## Sr3ScP3 in P2_1/c, #14, interstitial Sr
r2SCAN+rVV10 with HSE06 band edges results
remark: further charges may be stable
ε(+2/+1) − Ev: 1.73 eV
Ec − ε(+2/+1): 0.62 eV

## CuAu-ordered InGaP2 in P-4m2, O on P's site
DFT-HSE06 results
remark: further charges may be stable
ε(+1/−1) − Ev: 1.08 eV
Ec − ε(+1/−1): 0.69 eV

## Rb2Pd3Se4 in Fddd, #70, F-for-Se substitution
DFT-HSE06 results
ε(+1/0) − Ev: 0.79 eV
donor ionization energy (+1/0): 0.84 eV
acceptor ionization energy (0/−1): 1.57 eV
Ec − ε(0/−1): 0.06 eV

## α-quartz-type boron arsenate, Si-for-As substitution
DFT-HSE06 results
remark: further charges may be stable
acceptor ionization energy (0/−1): 1.34 eV
Ec − ε(0/−1): 5.22 eV

## monoclinic zirconium oxide, F–Y defect pair (F_i–Y_Zr)
PBE0 results
remark: Y_Zr–F_i(0) can rearrange into a lower defect; the host may rearrange around Y_Zr–F_i(0); Y_Zr–F_i can rearrange into a lower defect
ε(0/−2) − Ev: 2.23 eV

## Ag2SnTeS2 in Imm2, Al on Sn's site
DFT-HSE06 results
acceptor ionization energy (0/−1): 0.04 eV
Ec − ε(0/−1): 0.90 eV

## MgGeSb2 in I-42d, #122, Eu-for-Mg substitution
r2SCAN+rVV10 with HSE06 band edges results
ε(+1/0) − Ev: 0.06 eV
donor ionization energy (+1/0): 0.93 eV

## CaAl2O4 in P21/m, Mg on Al's site, site 2e at 0.35 0.25 0.87
r2SCAN with HSE06 band edges results
remark: further charges may be stable
acceptor ionization energy (0/−1): 1.50 eV
Ec − ε(0/−1): 5.38 eV

## CuZn2AlSe4 in I-42m, #121, Al-on-Zn antisite defect
DFT-HSE06 results
ε(+1/0) − Ev: 2.21 eV
donor ionization energy (+1/0): 0.02 eV

## SrBi2Nb2O9 in Cmc21, Bi vacancy
r2SCAN with HSE06 band edges results
ε(+3/+2) − Ev: 0.03 eV
Ec − ε(+3/+2): 3.61 eV
ε(+2/+1) − Ev: 1.28 eV
Ec − ε(+2/+1): 2.36 eV
ε(+1/−3) − Ev: 1.36 eV
Ec − ε(+1/−3): 2.28 eV

## alpha-aluminium oxide in R-3c, #167, Al vacancy defect
DFT-HSE06 results
remark: v_Al(+3) can rearrange into a lower defect; the host may rearrange around v_Al(+3); v_Al(+2) can rearrange into a lower defect; the host may rearrange around v_Al(+2); v_Al can rearrange into a lower defect
ε(+3/+2) − Ev: 0.02 eV
Ec − ε(+3/+2): 8.09 eV

## amorphous HfAl2O5, W on Hf's site, mean over sites
DFT-r2SCAN results
remark: the same calculation in HSE06 failed its lab check; a learned potential made the glass
ε(+2/+1) − Ev: 1.93 eV
ε(+1/0) − Ev: 2.78 eV
acceptor ionization energy (0/−1): 3.82 eV

## K3Cd2SbO6 in C2/m, #12, O vacancy defect, site 4i at 0.27 0 0.69
DFT-HSE06 results
remark: further charges may be stable
ε(+2/+1) − Ev: 2.04 eV
Ec − ε(+2/+1): 1.28 eV
ε(+1/0) − Ev: 2.26 eV
donor ionization energy (+1/0): 1.07 eV

## double perovskite La2MgGeO6, Er-for-La substitution
r2SCAN with HSE06 band edges results
remark: 4f levels left out
ε(+1/0) − Ev: 0.67 eV
donor ionization energy (+1/0): 5.33 eV

## wurtzite aluminium nitride in P6_3mc, #186, vacancy–Si defect pair (Vac_N–Si_Al)
PBE0 results
remark: Si_Al–v_N(+4) may not be converged
ε(+4/+2) − Ev: 0.90 eV

## beta-tricalcium dinitride, N vacancy defect
DFT-HSE06 results
remark: further charges may be stable
ε(+2/+1) − Ev: 0.79 eV
Ec − ε(+2/+1): 0.92 eV
ε(+1/0) − Ev: 1.70 eV
donor ionization energy (+1/0): 0.02 eV

## beta-trisilicon tetranitride, O–O defect pair (O_i–O_i)
DFT-HSE06 results
remark: O_i–O_i can rearrange into a lower defect
acceptor ionization energy (0/−1): 1.97 eV
Ec − ε(0/−1): 3.81 eV
ε(−1/−2) − Ev: 2.50 eV
Ec − ε(−1/−2): 3.28 eV

## CdIn2GeAs4 in I-42m, Y on Cd's site
r2SCAN+rVV10 with HSE06 band edges results
ε(+1/0) − Ev: 0.46 eV
donor ionization energy (+1/0): 0.00 eV

## BaLa2ZnO5 in I4/mcm, K on Ba's site
r2SCAN with HSE06 band edges results
acceptor ionization energy (0/−1): 0.49 eV
Ec − ε(0/−1): 4.16 eV

## rhombohedral Ba2BiSbO6, Bi vacancy defect
DFT-HSE06 results
ε(−1/−3) − Ev: 0.43 eV
Ec − ε(−1/−3): 2.44 eV

## disodium triselenide in Pnma, #62, F-for-Se substitution, site 4c at 0.25 0.25 0.84
DD-RSH-CAM results
ε(+1/−1) − Ev: 0.62 eV
Ec − ε(+1/−1): 1.17 eV

## Li3TlTiS4 in P-43m, interstitial H
DFT-HSE06 results
ε(+1/0) − Ev: 2.36 eV
donor ionization energy (+1/0): 1.25 eV
acceptor ionization energy (0/−1): 2.58 eV
Ec − ε(0/−1): 1.02 eV

## alpha-quartz silicon(IV) oxide in P3_221, #154, H–Mg defect pair (H_i–Mg_Si)
DFT-HSE06 results
remark: the host may rearrange around Mg_Si–H_i(+1)
ε(+1/0) − Ev: 1.56 eV
donor ionization energy (+1/0): 6.22 eV

## cubic diamond (carbon), Si–P defect pair (Si_C–P_C)
DFT-r2SCAN results
remark: the host may rearrange around P_C–Si_C(-3)
ε(−1/−3) − Ev: 4.48 eV

## Ba2CaBi2 in Cmc2_1, #36, O-for-Bi substitution, site 4a at 0 0.18 0.74
r2SCAN+rVV10 with HSE06 band edges results
ε(+1/0) − Ev: 0.98 eV
donor ionization energy (+1/0): 0.38 eV

## PdGeS3 in C2/m, #12, Pd vacancy defect
r2SCAN+rVV10 with HSE06 band edges results
ε(+2/+1) − Ev: 0.02 eV
Ec − ε(+2/+1): 2.21 eV
ε(+1/0) − Ev: 0.44 eV
donor ionization energy (+1/0): 1.79 eV
acceptor ionization energy (0/−1): 0.81 eV
Ec − ε(0/−1): 1.41 eV

## Lu4Hf3O12 in P-1, #2, interstitial Lu
r2SCAN with HSE06 band edges results
remark: further charges may be stable
ε(+3/+2) − Ev: 4.52 eV
Ec − ε(+3/+2): 1.68 eV
ε(+2/+1) − Ev: 4.67 eV
Ec − ε(+2/+1): 1.53 eV

## zinc-blende ZnS, S-on-Zn antisite defect
DFT-HSE06 results
ε(−1/−2) − Ev: 2.37 eV
Ec − ε(−1/−2): 1.00 eV

## Be2Si2As3P in C2, #5, C-for-As substitution, site 4c at 0.25 0.26 0.77
DFT-HSE06 results
acceptor ionization energy (0/−1): 0.05 eV
Ec − ε(0/−1): 1.56 eV

## Sr3Ga4O9 in P-1, #2, Li-for-Sr substitution, site 2i at 0.06 0.05 0.19
r2SCAN with HSE06 band edges results
acceptor ionization energy (0/−1): 1.74 eV
Ec − ε(0/−1): 2.90 eV

## Ba2LaNbO6 in C2/m, #12, N-for-O substitution, site 8j at 0.04 0.27 0.32
r2SCAN with HSE06 band edges results
remark: further charges may be stable
ε(+3/+2) − Ev: 1.55 eV
Ec − ε(+3/+2): 3.03 eV
ε(+2/+1) − Ev: 1.78 eV
Ec − ε(+2/+1): 2.80 eV
ε(+1/−1) − Ev: 2.02 eV
Ec − ε(+1/−1): 2.56 eV

## SrMgP3O2N5 in P2_1/c, #14, S-for-N substitution, site 4e at 0.01 0.7 0.8
r2SCAN with HSE06 band edges results
ε(+1/−1) − Ev: 3.86 eV
Ec − ε(+1/−1): 1.75 eV